Simulation summary

When BaAg (Cmcm) is calculated with r2SCAN, the colour parameter L* is 76, the a* coordinate in CIELAB color space is 1, the CIELAB yellow-blue coordinate b* is 6 and the CIELAB chroma is 6.

We ran r2SCAN on LaCu2 (I41/amd) and found that its colour parameter L* is 83, its a* coordinate in CIELAB color space is 3, its CIELAB yellow-blue coordinate b* is 17 and its CIELAB chroma is 17.